Computed values

IrGe [P6$_{3}$mc]
functional: GGA-PBEsol
density of states within about 0.2 eV of the Fermi level: 0.547 states/eV per atom
mean Fermi velocity: 5.648 10⁵ m/s
energy relative to the Pnma structure: 653.8 meV/atom

YTi2N3 [P-3m1], on the lattice of YZr2N3
functional: HSE
density of states within about 0.2 eV of the Fermi level: 0.312 states/eV per atom

Sc$_{3}$PdAl$_{3}$Si$_{2}$ [P-62m], (10-10)-oriented surface, slab thickness = 22.8 Å
functional: r2SCAN+D3(BJ)
density of states within about 0.2 eV of the Fermi level: 0.339 states/eV per atom

SrMg$_{2}$Pt [R3m]
functional: r²SCAN
density of states within about 0.2 eV of the Fermi level: 0.533 states/eV per atom
mean Fermi velocity: 6.020 10⁵ m/s